Computed values

Within Meep, on r2SCAN with the gap of HSE06, Gd2SiO5 (P21/c) is found to have a wire-grid polarisation extinction ratio for 193 nm light of 0.3 dB and an optical transmission through the wire-grid polarizer (WGP) at 193 nm of 95 %.
Within Meep, on r2SCAN+rVV10 with the gap of HSE06, α-tin selenide (Pnma) is found to have a wire-grid polarisation extinction ratio for 193 nm light of 14.5 dB and an optical transmission through the wire-grid polarizer (WGP) at 193 nm of 31 %.